First-principles data

Y5Mg3 [P4/mmm] | DFT (r2SCAN) | worst-axis ρ<sub>0λ</sub> 126 ×10⁻¹⁶ Ω m²
MnTa<sub>3</sub>S<sub>6</sub> (manganese tantalum sulfide) [P6<sub>3</sub>22] | DFT (r2SCAN) | worst-axis ρ<sub>0λ</sub> 144 ×10⁻¹⁶ Ω m² | charge-current spin polarization P<sub>j</sub> 35 %
GeNb<sub>3</sub>S<sub>6</sub> [P6<sub>3</sub>/mcm] | DFT (r2SCAN) | worst-axis ρ<sub>0λ</sub> 436 ×10⁻¹⁶ Ω m²
Ni-Rh-Sn compound NiRhSn<sub>2</sub> [Pnnm] | DFT (r2SCAN) | worst-axis ρ<sub>0λ</sub> 20.9 ×10⁻¹⁶ Ω m²
Zr-Mn-Fe compound Zr<sub>3</sub>Mn<sub>2</sub>Fe [P4/mmm] | DFT (r2SCAN) | worst-axis ρ<sub>0λ</sub> 14.8 ×10⁻¹⁶ Ω m² | charge-current spin polarization P<sub>j</sub> 13 %
Ta<sub>2</sub>SeS<sub>3</sub> [P-6m2] | r²SCAN+rVV10 | worst-axis ρ<sub>0λ</sub> 125 ×10⁻¹⁶ Ω m² | charge-current spin polarization P<sub>j</sub> 13 %
NiB<sub>4</sub> (nickel boride) [Cm] | DFT (r2SCAN) | worst-axis ρ<sub>0λ</sub> 36.1 ×10⁻¹⁶ Ω m²
ZrNb<sub>2</sub>Te<sub>6</sub> (zirconium niobium telluride) [C2/m] | r²SCAN+rVV10 | worst-axis ρ<sub>0λ</sub> 195 ×10⁻¹⁶ Ω m²
Mn3O5 [P-1] | r²SCAN+U | worst-axis ρ<sub>0λ</sub> 68.9 ×10⁻¹⁶ Ω m² | charge-current spin polarization P<sub>j</sub> 100 %
Sr-Ca compound Sr<sub>8</sub>Ca [I4/mmm] | DFT (r2SCAN) | worst-axis ρ<sub>0λ</sub> 29.9 ×10⁻¹⁶ Ω m² | charge-current spin polarization P<sub>j</sub> 13 %
Y2Rh3PdGe4 [P-4m2] | DFT (r2SCAN) | worst-axis ρ<sub>0λ</sub> 41.0 ×10⁻¹⁶ Ω m²
Fe-Ni-Cu compound FeNiCu [Imm2] | DFT (r2SCAN) | worst-axis ρ<sub>0λ</sub> 11.8 ×10⁻¹⁶ Ω m² | charge-current spin polarization P<sub>j</sub> 60 %
Hf<sub>3</sub>Po<sub>2</sub> [I4/mmm] | r²SCAN+rVV10 | worst-axis ρ<sub>0λ</sub> 108 ×10⁻¹⁶ Ω m²
La-Y compound La<sub>3</sub>Y<sub>7</sub> [C2/m] | DFT (r2SCAN) | worst-axis ρ<sub>0λ</sub> 55.0 ×10⁻¹⁶ Ω m²
Ca2RhPt3Si4 [P-4m2] | DFT (r2SCAN) | worst-axis ρ<sub>0λ</sub> 98.6 ×10⁻¹⁶ Ω m²
Pd<sub>4</sub>Cu<sub>3</sub>Ge<sub>2</sub> (palladium copper germanide) [C2/m] | DFT (r2SCAN) | worst-axis ρ<sub>0λ</sub> 19.1 ×10⁻¹⁶ Ω m²